First-principles data

r²SCAN+rVV10 run on AlGeS [R-3m] finished: d_NN(Al–S) = 2.36 Å, shortest Ge–Ge bond length = 2.37 Å
r²SCAN+rVV10 run on amorphous Hf36Nb29Y29Si6 oxide (remark: a learned potential made the glass; this method failed its lab check; its conductivities tend to be low) finished: diffuson thermal conductivity (Allen-Feldman) at 300 K = 0.819 W/m·K, heat diffusivity at 300 K = 0.337 mm²/s
r2SCAN run on ZnGeO3 [Amm2] finished: shear modulus = 39.3 GPa, E = 105 GPa, transverse contraction ratio = 0.33, calculated density = 4.35 g/cc, bulk modulus B = 87.8 GPa, universal anisotropy index A^U = 2.4
PBEsol+DMFT run on Cr2CoGe [P4/mmm] finished: largest paramagnetic-state d-shell local moment at long times = 0.323 μB, largest instantaneous d-shell moment m_inst = 1.972 μB, ratio of the quasiparticle effective mass to the band mass = 1.434
mBEEF run on MgNiPt2 [Cmmm], under +4.5% shear between [010] and [100] finished: DOS near E_F (about ±0.2 eV) = 0.534 states/eV per atom, Fermi-surface average of v_F = 4.876 10⁵ m/s, degree of spin polarisation around E_F = -36.01 %, maximum local spin moment = 0.906 μB, strain energy = 10.85 meV atom⁻¹, shearing stress = 5.507 GPa
r2SCAN run on Al2La6O [Fm-3m] finished: number of electrons in occupied 2p states per O atom = 4.6, occupied O 2p band center relative to the Fermi level = -5.60 eV
MACE-MPA-0 (machine-learned potential) run on N4V2Zn [Fd-3m] finished: minimum optical phonon frequency ω_min at the Γ point (imaginary modes negative) = -191.6 cm⁻¹
r2SCAN run on Mn7Pd9 [I4/mmm], evaluated at temperature T = 300 K finished: phonon frequency at which cumulative κ_lat reaches 50% of the total = 68 cm⁻¹, phonon frequency at which cumulative κ_lat reaches 90% of the total = 139 cm⁻¹
r2SCAN run on YIrBi [P-62m] finished: reflectivity for light of wavelength 450 nm = 49 %, reflectivity for light of wavelength 550 nm = 40 %, reflectivity for light of wavelength 633 nm = 42 %, reflectivity for light of wavelength 650 nm = 42 %
r2SCAN run on Ag2CoV2S6 [C2/m] finished: Pugh ratio (K/G) = 3.13, longitudinal wave speed c_L = 4.44 km s⁻¹, shear sound velocity = 2.10 km s⁻¹, average acoustic velocity = 2.37 km s⁻¹, Debye temperature T_D = 262 K, minimum lattice thermal conductivity κ_min = 0.67 W/m·K
r²SCAN+rVV10 run on amorphous Hf74Ti15Sc11 oxide (remark: a learned potential made the glass; this method failed its lab check; its conductivities tend to be low) finished: thermal conductivity (Allen-Feldman, 600 K) = 1.03 W/m·K
r2SCAN run on B2CrZr [Amm2] (remark: metallic, and in good metals electrons carry most of the heat) finished: Pugh ratio (K/G) = 1.38, longitudinal wave speed c_L = 8.27 km s⁻¹, shear sound velocity = 5.02 km s⁻¹, average acoustic velocity = 5.54 km s⁻¹, Debye temperature T_D = 746 K, minimum lattice thermal conductivity κ_min = 2.1 W/m·K